* monoclinic manganese zirconium oxide Mn₂ZrO₆ (C2/m): r2SCAN+U gap slope with pressure 15.8 meV/GPa, theoretical gap slope with log volume -3.09 eV, theoretical least direct gap slope with log volume -4.58 eV, log moment slope with log volume 0.44, hydrostatic bulk modulus 195 GPa
* TiNb4 (Fmmm): PBEsol lattice constant a 3.275 Å, lattice constant b 4.525 Å, lattice constant c 23.35 Å, density 8.053 g/cm³, mean distance to the nearest neighbour 2.793 Å